At the r²SCAN level, SrGe2 in P-3m1 shows a unit cell volume of 76.08 Å³, a number of atoms in the cell of 3 and a volume per atom of 25.36 Å³.

At the r²SCAN level, CoTm2Ce in Pnma, #62 shows a unit cell volume (Z = 4) of 397.1 Å³.